Simulation summary

formula, space group, system, method, result
tetragonal Cd₄SF₆, P4₂/nmc, -, DFT-r2SCAN, electron DOS effective mass 0.33 m0; N_c at 300 K 4.8e+18 cm^-3; energy offset of the second conduction band from the first 2.27 eV; effective mass of holes 3.8 m0; hole DOS effective mass 7.5 m0; effective valence band density of states (300 K) 5.2e+20 cm^-3
Mo5Cu3Ni2, Cm, at 10 GPa, DFT-r2SCAN, DOS near E_F (about ±0.2 eV) 0.719 states/eV per atom